Computed values

formula; space group; case; functional; result; observed
MoPt2Co; Cmcm; -; PBEsol+DMFT; electronic heat capacity coefficient γ 18.620 mJ/(mol K²); -
monoclinic scandium vanadate (ScVO4); P2/c, no. 13; -; r²SCAN; "vibrational entropy (50 K) 3.6 J/(mol K); vibrational entropy (100 K) 19.2 J/(mol K); vibrational entropy (200 K) 60.6 J/(mol K); vibrational entropy (298 K) 99.6 J/(mol K); vibrational entropy (600 K) 186.6 J/(mol K); vibrational entropy (1000 K) 258.6 J/(mol K)"; -
trigonal AlSiCN; P3m1, no. 156; -; r2SCAN, harmonic, at constant volume; harmonic heat capacity at 298 K by r2SCAN 56.4 J/(mol K); -
monoclinic Yb2NiIrO6 (ytterbium nickel iridium oxide); C2/m, no. 12; -; r2SCAN+U; "energy above hull 117 meV/atom; states at Fermi level 0.54 per eV per atom; unenhanced Sommerfeld coefficient 12.8 mJ/(mol K²); density 10.11 g/cm³; formation energy with spin-orbit coupling -2.269 eV/atom"; -
orthorhombic Sr3Ni2Ge3 (strontium nickel germanide); Cmcm, no. 63; -; r²SCAN; "energy above hull 113 meV/atom; cohesive energy 3.77 eV/atom; states at Fermi level 0.72 per eV per atom; unenhanced Sommerfeld coefficient 13.60 mJ/(mol K²); density 5.38 g/cm³"; -
YCoGa4; Pmma; -; r²SCAN; "energy above hull 34 meV/atom; cohesive energy 3.83 eV/atom; states at Fermi level 0.26 per eV per atom; unenhanced Sommerfeld coefficient 3.66 mJ/(mol K²); density 7.13 g/cm³"; -
Mo8Si15As; P4mm; -; a learned potential, harmonic, on a structure that the potential relaxed and DFT didn't; "ratio of the lowest phonon gap's upper edge to its lower (1 if there is no gap) by a learned potential 1; zero-point energy by a learned potential 52.4 meV per atom; vibrational entropy at 298 K by a learned potential 490 J/(mol K)"; -
LaYCu2Ge2; P-3m1; -; r²SCAN; "energy above hull 0.0 meV/atom; cohesive energy 4.69 eV/atom; states at Fermi level 0.25 per eV per atom; unenhanced Sommerfeld coefficient 3.48 mJ/(mol K²); density 6.75 g/cm³"; -
La4RhAg3; P4/mmm; -; r²SCAN; "energy above hull 46 meV/atom; cohesive energy 4.09 eV/atom; states at Fermi level 0.86 per eV per atom; unenhanced Sommerfeld coefficient 16.24 mJ/(mol K²); density 7.72 g/cm³"; -
Zr2N; R-3m; -; PBEsol; "lowest optical phonon at the zone centre (negative if imaginary) 162.6 cm⁻¹; mean linear thermal expansion coefficient at 300 K 5.712 10⁻⁶/K; mean Grüneisen parameter at 300 K 1.198; heat capacity at constant pressure at 300 K 64.65 J/(mol K); entropy at 298.15 K 71.88 J/(mol K)"; -
rhombohedral Sr3Ni2O6 (strontium nickel oxide); R-3c, no. 167; -; r2SCAN+U; "isochoric heat capacity (50 K) 33 J/(mol K); isochoric heat capacity (100 K) 97 J/(mol K); isochoric heat capacity (200 K) 183 J/(mol K); isochoric heat capacity (298 K) 222 J/(mol K); isochoric heat capacity (600 K) 260 J/(mol K); isochoric heat capacity (1000 K) 268 J/(mol K)"; -
Ru; Fm-3m; -; PET-OMAD-S (machine-learned potential); "mean linear thermal expansion coefficient at 300 K 7.340 10⁻⁶/K; mean Grüneisen parameter at 300 K 2.466; heat capacity at constant pressure at 300 K 23.89 J/(mol K); entropy at 298.15 K 30.32 J/(mol K)"; "Ru (P63/mmc): linear thermal expansion coefficient = 6.7 10⁻⁶/K (polycrystal, 273 to 373 K); Ru (hcp, P63/mmc): heat capacity = 24.1 J/(mol K) (at 0 or 20 C, source inconsistent), standard entropy = 28.9 J/(mol K) (298 K)"
Y2Pt6GaB; R-3m; -; r²SCAN; "energy above hull 27 meV/atom; cohesive energy 6.14 eV/atom; states at Fermi level 0.19 per eV per atom; unenhanced Sommerfeld coefficient 4.4 mJ/(mol K²); density 13.55 g/cm³; formation energy with spin-orbit coupling -0.968 eV/atom"; -
hexagonal Ba2Ca3Si7 (barium calcium silicide); P-62m, no. 189; -; r²SCAN; "energy above hull 3 meV/atom; cohesive energy 4.11 eV/atom; states at Fermi level 0.24 per eV per atom; unenhanced Sommerfeld coefficient 6.8 mJ/(mol K²); density 3.31 g/cm³"; -
orthorhombic CaAgVO4 (calcium silver vanadium oxide); Pnma, no. 62; -; r²SCAN; "isochoric heat capacity (50 K) 34.3 J/(mol K); isochoric heat capacity (100 K) 72.1 J/(mol K); isochoric heat capacity (200 K) 115.5 J/(mol K); isochoric heat capacity (298 K) 137.2 J/(mol K); isochoric heat capacity (600 K) 161.7 J/(mol K); isochoric heat capacity (1000 K) 169.4 J/(mol K)"; -
PtGa:Sb (1 Sb_Ga per 12 Ga sites); -; -; r²SCAN; "volume change on forming from the elements -14.1 %; heat of formation -0.608 eV/atom; energy above competing phases 0.052 eV/atom"; -
Ag3Au7Sn2; P2/m; -; r²SCAN; "energy above hull 79 meV/atom; cohesive energy 3.27 eV/atom; states at Fermi level 0.34 per eV per atom; unenhanced Sommerfeld coefficient 9.5 mJ/(mol K²); density 13.55 g/cm³; formation energy with spin-orbit coupling -0.007 eV/atom"; -
tetragonal Nb-Zn compound NbZn12; I4/mmm, no. 139; -; r²SCAN; "energy above hull 43 meV/atom; cohesive energy 1.88 eV/atom; states at Fermi level 0.23 per eV per atom; unenhanced Sommerfeld coefficient 7.0 mJ/(mol K²); density 7.89 g/cm³"; -
monoclinic Hf-Pd-Pt compound Hf4Pd3Pt; Pm, no. 6; -; r²SCAN; "energy above hull 12 meV/atom; cohesive energy 6.24 eV/atom; states at Fermi level 0.66 per eV per atom; unenhanced Sommerfeld coefficient 12.48 mJ/(mol K²); density 13.76 g/cm³; formation energy with spin-orbit coupling -0.812 eV/atom"; -
ScMgZnAl; F-43m; -; r²SCAN; "energy above hull 100 meV/atom; cohesive energy 2.97 eV/atom; states at Fermi level 0.25 per eV per atom; unenhanced Sommerfeld coefficient 2.36 mJ/(mol K²); density 3.67 g/cm³"; -
LiNiAsO4; Pnma; -; r2SCAN+U; "vibrational entropy (50 K) 4.9 J/(mol K); vibrational entropy (100 K) 25.9 J/(mol K); vibrational entropy (200 K) 77.7 J/(mol K); vibrational entropy (298 K) 123.2 J/(mol K); vibrational entropy (600 K) 225.4 J/(mol K); vibrational entropy (1000 K) 309.4 J/(mol K)"; -
tetragonal Mg-Sc-Sn compound MgSc2Sn; P4/mmm, no. 123; -; r²SCAN; "lowest optical phonon at the zone centre (negative if imaginary) 139.2 cm⁻¹; mean linear thermal expansion coefficient at 300 K 13.16 10⁻⁶/K; mean Grüneisen parameter at 300 K 1.468; heat capacity at constant pressure at 300 K 98.32 J/(mol K); entropy at 298.15 K 133.72 J/(mol K)"; -
RhVSe4; Cm; -; r2SCAN+rVV10; "energy above hull 23 meV/atom; cohesive energy 4.28 eV/atom; states at Fermi level 0.13 per eV per atom; unenhanced Sommerfeld coefficient 1.80 mJ/(mol K²); density 6.42 g/cm³"; -
ScAsO3; C2/c; -; r²SCAN; "isochoric heat capacity (50 K) 13.5 J/(mol K); isochoric heat capacity (100 K) 38.0 J/(mol K); isochoric heat capacity (200 K) 75.5 J/(mol K); isochoric heat capacity (298 K) 95.5 J/(mol K); isochoric heat capacity (600 K) 115.5 J/(mol K); isochoric heat capacity (1000 K) 121.5 J/(mol K)"; -
Hf4CN3; R-3m; -; r²SCAN; "vibrational entropy (50 K) 12.0 J/(mol K); vibrational entropy (100 K) 49.6 J/(mol K); vibrational entropy (200 K) 119.2 J/(mol K); vibrational entropy (298 K) 176.0 J/(mol K); vibrational entropy (600 K) 297.6 J/(mol K); vibrational entropy (1000 K) 395.2 J/(mol K)"; -
trigonal MnHfBr6 (manganese hafnium bromide); P-31c, no. 163; -; r2SCAN+U+rVV10; "vibrational entropy (50 K) 65.6 J/(mol K); vibrational entropy (100 K) 153.6 J/(mol K); vibrational entropy (200 K) 272.8 J/(mol K); vibrational entropy (298 K) 348.8 J/(mol K); vibrational entropy (600 K) 485.6 J/(mol K); vibrational entropy (1000 K) 587.2 J/(mol K)"; -
rhombohedral TaV2N3 (tantalum vanadium nitride); R32, no. 155; -; PBEsol; entropy at 298.15 K 78.12 J/(mol K); -
Rh5Pt6In; Cmmm; -; r²SCAN; "energy above hull 44 meV/atom; cohesive energy 5.42 eV/atom; states at Fermi level 1.21 per eV per atom; unenhanced Sommerfeld coefficient 34.3 mJ/(mol K²); density 16.56 g/cm³; formation energy with spin-orbit coupling -0.116 eV/atom"; -
monoclinic Hf-Pd-Zn compound HfPdZn11; C2/m, no. 12; -; r²SCAN; "energy above hull 31 meV/atom; cohesive energy 2.24 eV/atom; states at Fermi level 0.25 per eV per atom; unenhanced Sommerfeld coefficient 7.5 mJ/(mol K²); density 8.77 g/cm³; formation energy with spin-orbit coupling -0.190 eV/atom"; -
NbW3S3Se5; P3m1; at 3 GPa; PBEsol+DMFT; electronic heat capacity coefficient γ 7.87 mJ/(mol K²); -
orthorhombic La-Ir compound La4Ir; Cmce, no. 64; -; r²SCAN; "energy above hull 55 meV/atom; cohesive energy 4.94 eV/atom; states at Fermi level 0.99 per eV per atom; unenhanced Sommerfeld coefficient 11.65 mJ/(mol K²); density 6.89 g/cm³; formation energy with spin-orbit coupling -0.359 eV/atom"; -
Cu2AlS3; Imm2; -; r²SCAN; "energy above hull 4 meV/atom; cohesive energy 4.12 eV/atom; states at Fermi level 0.55 per eV per atom; unenhanced Sommerfeld coefficient 7.80 mJ/(mol K²); density 3.83 g/cm³"; -